Simulation summary

## Na2S4SnZn (space group I-4)
HSEsol results
unit-cell volume (16 atoms): 385.8 Å³

## Ag2PbS4Zn (space group I-4)
r2SCAN results
cell volume: 379.5 Å³
number of atoms in the cell: 16

## AlTiZnZr (space group P4mm)
r2SCAN results
unit-cell volume (4 atoms): 69.20 Å³

## Re3S3SeTe2 (space group Cm)
rVV10 results
volume of the conventional unit cell (18 atoms): 391.9 Å³
volume per atom: 21.77 Å³

## Bi4O7 (space group P-1)
HSE06 results
unit cell volume: 344.8 Å³
number of formula units Z: 2
volume per atom: 15.67 Å³

## NaZn4As3 (space group R-3m)
r2SCAN results
conventional cell volume (hexagonal axes, Z = 3): 485.0 Å³
volume per atom: 20.21 Å³

## Cs2S2Se3 (space group P212121)
r2SCAN+rVV10 results
cell volume: 938.6 Å³
number of formula units Z: 4

## Er2Al3C4 (space group P63/mmc)
r2SCAN results
volume of the conventional unit cell: 234.5 Å³
number of atoms in the cell: 18

## TiHfCN (space group P4/mmm)
PBEsol results
conventional cell volume: 43.07 Å³
number of atoms in the cell: 4

## Bi2Ca2O5 (space group P21/c)
PBE results
cell volume (18 atoms): 300.6 Å³

## GeO6Ti2 (space group C2)
RPBE results
conventional cell volume: 327.6 Å³
number of atoms in the cell: 18
volume per atom: 18.20 Å³

## GaSiSe3 (space group C2/m)
r2SCAN+rVV10 results
unit-cell volume: 489.0 Å³
number of formula units Z: 4

## Mg2Be2ZrN4 (space group R-3m)
r2SCAN results
volume of the unit cell (hexagonal axes): 254.1 Å³
number of formula units Z: 3

## AlGaNiPd (space group P4mm)
PBE results
cell volume (Z = 1): 54.32 Å³

## Zr3TeCl7 (space group P-3m1)
r2SCAN+rVV10 results
volume of the unit cell (22 atoms): 586.5 Å³
volume per atom: 26.66 Å³

## AlBN3Sc (space group P3m1)
r2SCAN results
volume of the unit cell (6 atoms): 61.23 Å³

## CsKLiNaTe2 (space group Pmm2)
rev-vdW-DF2 results
cell volume V: 216.0 Å³
number of formula units Z: 1
volume per atom: 36.00 Å³

## GeSb2SnTe5 (space group Cm)
PBE results
unit cell volume (Z = 2): 602.6 Å³

## perovskite GaO3Y (space group Pnma)
r2SCAN results
volume of the conventional unit cell (20 atoms): 219.6 Å³

## Cd3FeSm10 (space group P63/mmc)
PBE results
conventional cell volume (Z = 2): 826.8 Å³

## Ga3Ru2 (space group I4/mmm)
HSE06 results
unit cell volume (Z = 2): 137.4 Å³

## C6Ge6Si3Sn (space group Pm)
PBEsol results
unit cell volume: 224.1 Å³
number of formula units Z: 1

## ordered TiSi0.5Ge0.5 (space group P2/m)
HSE06 results
unit cell volume: 60.74 Å³
number of atoms in the cell: 4

## Mg2CuZnO4 (space group P4mm)
MACE-MPA-0 (machine-learned potential) results
volume of the conventional unit cell: 78.60 Å³
number of formula units Z: 1

## Ge2MgO5Sn (space group P3m1)
rev-vdW-DF2 results
unit cell volume: 134.6 Å³
number of formula units Z: 1

## LiMgRbTe2 (space group I-4m2)
AM05 results
volume of the conventional unit cell: 321.7 Å³
number of formula units Z: 2

## BaCaLi2Zn2 (space group P-3m1)
HSE06 results
volume of the unit cell: 171.9 Å³
number of formula units Z: 1

## HfO8Zr3 (space group P-4m2)
PBEsol results
unit cell volume: 132.2 Å³
number of formula units Z: 1

## Si2Ti2W (space group P4/mbm)
r2SCAN results
volume of the conventional unit cell (Z = 2): 146.6 Å³
volume per atom: 14.66 Å³

## NiO2Pd (space group R-3m)
r2SCAN results
cell volume V (hexagonal axes, Z = 3): 126.8 Å³

## MoAuB2 (space group P3m1)
r2SCAN results
conventional cell volume (8 atoms): 90.96 Å³

## AlGaIn2O4 (space group P-3m1)
PBEsol results
conventional cell volume: 97.82 Å³
number of atoms in the cell: 8